{"compound": "Ba3AsOCl", "space_group": "P21/m", "method": "r2SCAN+rVV10", "energy offset between the first and second valence bands [eV]": 0.02}